| formula | symmetry | functional | remark | result |
|---|---|---|---|---|
| HfZrO4 | P-4m2 | DFT-PBEsol | - | volume of the unit cell (6 atoms) 65.66 Å³; volume per atom 10.94 Å³ |
| GaAl₂N₂P | I-4m2 | DFT (LDA) | - | volume of the unit cell (12 atoms) 159.7 Å³; volume per atom 13.31 Å³ |
| RhNi₂Mg₃ | P4/mmm | DFT-HSE06 | - | volume of the unit cell 84.48 Å³; number of atoms in the cell 6 |
| CdCo₃O₄ | R-3m | PET-OMat-S (machine-learned potential) | not the ground state | volume of the unit cell (hexagonal axes, 24 atoms) 258.3 Å³ |
| Sr₂BiO₂ | I4/mmm | DFT-PBEsol | - | volume of the unit cell (Z = 2) 225.8 Å³; volume per atom 22.58 Å³ |
| Ni | Fm-3m | DFT-PBEsol | - | volume of the unit cell (4 atoms) 41.47 Å³ |
| Ga₃AlN₂P₂ | Cm | DFT-r2SCAN | - | volume of the unit cell (16 atoms) 243.6 Å³ |
| In₃AlP₃As | Amm2 | DFT-HSE06 | - | volume of the unit cell (16 atoms) 399.0 Å³ |
| La₂GeP | Cmcm | r2SCAN+rVV10 | - | volume of the unit cell (Z = 4) 439.5 Å³ |
| ZrMoS₄ | P2/m | rev-vdW-DF2 | - | volume of the unit cell 116.1 Å³; number of atoms in the cell 6 |
| SrMg2Bi2 | P-3m1 | LAK | - | volume of the unit cell 167.6 Å³; number of atoms in the cell 5 |
| Zr4SeS | P-6m2 | DFT-PBEsol | - | volume of the unit cell 122.6 Å³; number of atoms in the cell 6 |
| Li₂Sr₆Cr₂ON₈ | P-1 | DFT-r2SCAN | - | volume of the unit cell (19 atoms) 286.1 Å³ |
| ZrTiMo₂Si₂ | Pmn2₁ | DFT-r2SCAN | - | volume of the unit cell 192.2 Å³; number of atoms in the cell 12; volume per atom 16.02 Å³ |
| GdFe3(BO3)4 | R32 | vdW-DF3-opt2 | - | volume of the unit cell (hexagonal axes, 60 atoms) 604.2 Å³; volume per atom 10.07 Å³ |
| CdBeSSe | P3m1 | MS-B86bl | - | volume of the unit cell 258.6 Å³; number of formula units Z 3; volume per atom 21.55 Å³ |